First-principles data

1. SrHgO2 in R-3m: DFT (PBEsol) min. optical phonon freq. at Γ (imag. as negative) 91.72 1/cm, one-third of the trace of the high-frequency dielectric tensor 3.849, in-plane (⊥ c) lattice thermal conductivity at 300 K 9.313 W/mK, orientationally averaged refractive index in the long-wavelength limit 1.962, optical anisotropy Δn (ne − no) 0.302
2. Nb3Re in Fm-3m: r2SCAN meta-GGA formation energy -0.23 eV atom⁻¹
3. ordered Sn₀.₅Ge₀.₅TiO₄ in P3, #143: GLLB-SC (remark: doubtful) mh* (harmonic average over directions) 4.351 m_0
4. In2SiS3 in P-1: HSE06 hybrid DFT calculated direct gap Eg^dir 2.08 eV
5. KCdAs in P4/nmm: r2SCAN meta-GGA average volume per atom 27.6 A^3/atom
6. ordered Na₀.₅Li₀.₅SiC₂ in P3m1, #156: HSE06 hybrid DFT calculated direct gap Eg^dir 2.24 eV
7. K₃SiF₇ in P4/mbm, #127: r²SCAN+rVV10 average volume per atom 14.2 A^3/atom
8. tetragonal silver mercuric iodide: r2SCAN meta-GGA r2SCAN high-frequency relative permittivity 5.24
9. RuNiLaNaO₆ in P2₁, #4, element: Na: r²SCAN+U binding energy averaged over all Na atoms in the crystal 3.71 eV atom⁻¹, average open-circuit voltage (OCV) for full sodium removal 3.71 V, volume expansion on Na insertion, relative to the empty host 1.5 %, energy above competing phases after complete Na removal 67 meV/atom, maximum strain on full Na extraction 2.5 %
10. Li6CoCl8 in Fm-3m: a test of r²SCAN's magnetic order (no splitting calculated) average altermagnetic splitting ⟨ΔE⟩ from HSE06 0.000 eV
11. TiBa₂OF₆ in Cc, #9: r2SCAN meta-GGA density 4.89 g/cm³, energy relative to competing phases 7 meV/atom, atomisation energy per atom 5.67 eV atom⁻¹
12. CuAgIrAl in P3m1, #156: DFT (PBEsol) average volume per atom 14.2 A^3/atom
13. ordered AlAs₀.₅Sb₀.₅ in P-4m2, #115: DFT (PBEsol) cell parameter a 4.190 Å, unit cell dimension c 5.926 Å, density 4.001 g/cm³, average nearest-neighbor distance 2.534 Å, shortest Al–neighbor distance in the first coordination shell 2.501 Å, distance from aluminum to the furthest atom in its first coordination sphere 2.633 Å
14. RhBa in Pm-3m, #221: DFT (PBE) formation energy 0.12 eV atom⁻¹
15. CaCu4As2 in R-3m: r²SCAN+rVV10 formation energy -0.41 eV atom⁻¹
16. ScZn in Fd-3m: DFT (PBEsol) D(E) averaged from about 0.2 eV below to about 0.2 eV above EF 1.481 states/eV per atom, avg. Fermi velocity vF 1.955 10⁵ m/s, intraband plasma frequency ωp (isotropic average) 3.316 eV, direction-averaged ρλ 12.87 10⁻¹⁶ Ω m²